Meep, on r2SCAN run on TaMoSe4 in P-6m2 finished: wire-grid extinction ratio at 365 nm = 22.9 dB, wire-grid transmittance at 365 nm = 68 %
Meep, on r2SCAN run on Sc3FeAl3Ge2 in P-62m finished: wire-grid extinction ratio at 365 nm = 35.9 dB, wire-grid transmittance at 365 nm = 65 %